When Cs2NaYbI6 (Fm-3m) is calculated with r2SCAN+rVV10, the distance to the convex hull is 15 meV/atom, the cohesive energy Ec is 2.95 eV per atom, the DOS(EF) is 0.63 per eV per atom, the γ_bare is 14.8 mJ/(mol K²), the density ρ is 4.64 g/cm^3 and the formation energy E_f calculated with spin–orbit coupling (SOC) is -1.585 eV per atom.
We ran r2SCAN on Mg6In12Ga (R-3) and found that its distance to the convex hull is 70 meV/atom, its cohesive energy Ec is 2.24 eV per atom, its DOS(EF) is 0.42 per eV per atom, its γ_bare is 18.8 mJ/(mol K²) and its density ρ is 5.76 g/cm^3.
We ran r2SCAN on Cr2RhC (R3m) and found that its distance to the convex hull is 71 meV/atom, its cohesive energy Ec is 5.01 eV per atom, its DOS(EF) is 0.82 per eV per atom, its γ_bare is 7.72 mJ/(mol K²) and its density ρ is 8.31 g/cm^3.
When Y3MgAl (Cmcm) is calculated with r2SCAN, the distance to the convex hull is 13 meV/atom, the cohesive energy Ec is 3.77 eV per atom, the DOS(EF) is 0.58 per eV per atom, the γ_bare is 6.90 mJ/(mol K²) and the density ρ is 3.92 g/cm^3.